Computed values

Task: estimate the MACE-MPA-0 (machine-learned potential) result for W2Mn3CoGa2 (space group I4mm).
Answer: conventional cell volume (16 atoms) 206.9 Å³

Q: What does HSE give for AlGa<sub>2</sub>InP<sub>4</sub> (space group Amm2, no. 38)?
A: The unit cell volume is 347.2 Å³ and the number of formula units Z is 2.

Q: What does r²SCAN give for zinc-blende Sn<sub>0.5</sub>Ge<sub>0.5</sub>?
A: The unit cell volume is 230.2 Å³ and the number of atoms in the cell is 8.

Task: estimate the GGA-PBE result for chalcopyrite CuFeS<sub>2</sub>.
Answer: unit cell volume (Z = 4) 287.4 Å³

Q: What does r²SCAN give for ErNbSi (space group P4/nmm, no. 129)?
A: The conventional cell volume is 121.8 Å³ and the number of formula units Z is 2.

Task: estimate the GGA-PBEsol result for FePd<sub>4</sub>Zr (space group F-43m, no. 216).
Answer: volume of the conventional unit cell 380.8 Å³ and number of formula units Z 4

Task: estimate the r²SCAN result for SrInRuO5 (space group Fmmm).
Answer: cell volume V (64 atoms) 1033 Å³

Q: What does r2SCAN+rVV10 give for Sr4CaO5 (space group I4/m)?
A: The unit cell volume is 326.4 Å³ and the number of atoms in the cell is 20.

Q: What does r²SCAN give for Ni<sub>3</sub>Pt<sub>13</sub> (space group Amm2, no. 38)?
A: The cell volume (32 atoms) is 468.2 Å³.

Task: estimate the r²SCAN result for Ir4Pt (space group Immm).
Answer: cell volume (Z = 2) 144.1 Å³ and volume per atom 14.41 Å³

Task: estimate the r²SCAN result for Mo<sub>2</sub>O<sub>7</sub>Sr (space group P-1, no. 2).
Answer: unit-cell volume (Z = 8) 1128 Å³

Q: What does PET-OMat-S (machine-learned potential) give for La<sub>8</sub>P<sub>4</sub>S<sub>3</sub> (space group C2/m, no. 12)?
A: The cell volume V is 843.5 Å³ and the number of formula units Z is 2.